Simulation summary

Calculations on tetragonal K4RhO5 (I4, No. 79) with DFT-r2SCAN yield a hole mass (along c) of 42 m_e.
Calculations on GaRhCl6 (C2) with r²SCAN+rVV10 yield a hole mass (along a) of 2.4 m_e, a hole mass (normal to the ab plane) of 2.9 m_e and a hole mass (along b) of 4.2 m_e.